DFT results

CsMnF4(110) surface in P4/n, outermost layer F, subsurface CsMnF2, from the bulk band edges by HSE -> conduction band minimum below the vacuum level 3.56 eV
CuGaCrO4 in C2221 by r²SCAN+U -> calculated lowest direct bandgap 1.91 eV
Ca2Ni2Ga in Immm by r²SCAN -> mean Ca Bader volume 14.5 Å³, mean Ni Bader volume 22.0 Å³, mean Ga Bader volume 23.2 Å³
TlTeH in P-1 by rVV10 (remark: doubtful) -> lowest zone-center optical phonon frequency (negative if imaginary) -66.70 1/cm
NpO2(SeO3) in P21/m by r²SCAN+rVV10 -> mean Np Bader volume 14.3 Å³, mean Se Bader volume 15.7 Å³, mean O Bader volume 14.4 Å³
Mn4Fe3Al in R-3m, double counting: fixed, bands: r2scan, kelvin: 600 by r²SCAN+DMFT at 600 K with a fixed double counting, paramagnetic, with an assumed rate for phonons -> DMFT resistivity at 600 K 109 μΩ cm, S (DMFT, 600 K) 0.2 μV K⁻¹
Li3TiN2 in Ia-3, double counting: following, bands: r2scan, kelvin: 600 by r²SCAN+DMFT at 600 K -> magnetic-ion contribution to the states at the poorer edge of the DMFT gap (0 if there is no gap or a wide band sets it) 0.00 %
orthorhombic aluminium molybdate, molybdenum-site niobium (Nb_Mo), Wyckoff 8d, x = 0.15, y = 0.1, z = 0.38 by r²SCAN with HSE06 band edges -> PL FWHM (300 K, electron capture, initial charge 0) 0.66 eV
WMoSe2S2 in P-6m2, W on Mo's site, in the growth that favours it most by r²SCAN+rVV10 with HSE06 band edges -> formation energy at the VBM for charge state 0 0.02 eV
Sr2Ru2Ge2C in C2/m by r²SCAN -> number of electrons in occupied 4d states per Ru atom 7.4, barycentre of the filled part of the Ru 4d band referenced to the Fermi energy -2.82 eV, number of electrons in occupied 4s states per Ge atom 1.6, barycentre of the filled part of the Ge 4s band referenced to the Fermi energy -8.73 eV, number of electrons in occupied 4p states per Ge atom 3.1, barycentre of the filled part of the Ge 4p band referenced to the Fermi energy -2.68 eV
orthorhombic MoO3 (100)/cubic GaP (100) heterostructure, lattice match 2 by r²SCAN+rVV10 with HSE06 band edges -> valence band offset of MoO3 with respect to GaP -1.63 eV, conduction band offset of MoO3 with respect to GaP -0.639 eV
Ca3Al3P in P21/m by r²SCAN -> mean atomic volume 24.5 Å^3/atom